Computed values

* AgCl$_6$Cs$_2$In double perovskite (Fm$\bar{3}$m, No. 225): MS-B86bl volume of the conventional unit cell (Z = 4) 1252 Å³, volume per atom 31.31 Å³
* Co$_2$MnPt$_9$ (P4/mmm, No. 123): PET-OMat-S (machine-learned potential) volume of the conventional unit cell (12 atoms) 177.7 Å³
* Fe2CuAl3 (P4/mmm): r2SCAN meta-GGA volume of the conventional unit cell (Z = 1) 71.50 Å³
* HNa (P6$_3$/mmc, No. 194): optB88-vdW volume of the unit cell (4 atoms) 66.46 Å³
* YTc2Si2 (I4/mmm): r2SCAN meta-GGA conventional cell volume 170.6 Å³, number of formula units Z 2
* IrLiSbSc (F$\bar{4}$3m, No. 216): r2SCAN meta-GGA unit cell volume (16 atoms) 264.0 Å³
* Bi3Te4 (R-3m): vdW-DF-cx unit-cell volume (hexagonal axes) 705.2 Å³, number of formula units Z 3
* HfRh (Pm$\bar{3}$m, No. 221): GGA-PBEsol unit cell volume 33.68 Å³, number of formula units Z 1